Pnma SrCaGe(100) on I41/a SrAu2O4(110) by r²SCAN+rVV10 -> separation work 3.42 J/m2, minimum distance across the interface d_min 2.11 angstrom, dipole-induced potential shift at the interface -2.84 eV
ZnSb(001)/Cu2CdSiS4(010) by r²SCAN+rVV10 -> separation work 0.59 J/m2, minimum distance across the interface d_min 2.51 angstrom, dipole-induced potential shift at the interface 0.18 eV
NdS(100)/cubic TaN(100), coincidence cell 2 by r²SCAN+rVV10 -> separation work 1.01 J/m2, minimum distance across the interface d_min 2.63 angstrom, contact potential difference (CPD) -0.842 eV
P63/mmc Ho(10-10) on P-4m2 AlInP2(100) [zincblende (110)] by r²SCAN+rVV10 (remark: this method failed a lab check: work of separation) -> separation work 2.40 J/m2
Fd-3m YNi2(111) on Fm-3m PtSn2(111) by r²SCAN+rVV10 -> separation work 2.64 J/m2, minimum distance across the interface d_min 2.46 angstrom, contact potential difference (CPD) -0.917 eV
RuGe(100)/HgCdO2(11-1) by r²SCAN+rVV10 -> separation work 1.36 J/m2, minimum distance across the interface d_min 1.83 angstrom, dipole-induced potential shift at the interface 0.157 eV
Ag(111) in contact with B-terminated ScB2(11−21) by r²SCAN+rVV10 -> ideal work of separation (W_sep) 2.54 J/m2, adhesion energy W_ad (capped at twice the metal's surface energy) 2.48 J/m2, contact angle (CA) 0 deg, equilibrium interfacial distance d_0 1.62 angstrom
ZrB12(100)/ThP(100) by r²SCAN+rVV10 -> separation work 2.29 J/m2, minimum distance across the interface d_min 1.97 angstrom, contact potential difference (CPD) 1.99 eV
AgGaTe2(110)/AgAlTe2(110) by r²SCAN+rVV10 -> separation work 0.842 J/m2, minimum distance across the interface d_min 2.62 angstrom, dipole-induced potential shift at the interface -0.0310 eV
HfSi2(021)/ZrSi2(021) by r²SCAN+rVV10 -> separation work 3.41 J/m2, minimum distance across the interface d_min 2.40 angstrom, contact potential difference (CPD) 0.0338 eV
CdBr2(0001) [4H polytype]/MnPS3(001) by r²SCAN+rVV10 -> separation work 0.201 J/m2, minimum distance across the interface d_min 3.54 angstrom, dipole-induced potential shift at the interface -0.0202 eV
IrO2(100)/Ru5Si3(010) by r²SCAN+rVV10 -> separation work 3.29 J/m2, minimum distance across the interface d_min 1.69 angstrom, contact potential difference (CPD) 1.70 eV